DFT results

| Compound | Symmetry | Theory | Result |
|---|---|---|---|
| Zr3MgLa2Sr2O12 | No. 1 | r2SCAN | volume of the conventional unit cell 272.0 Å³; number of formula units Z 1; volume per atom 13.60 Å³ |
| LaLiGeP2 | No. 47 | PET-OMAD-S (machine-learned potential) | volume of the conventional unit cell 93.43 Å³; number of atoms in the cell 5 |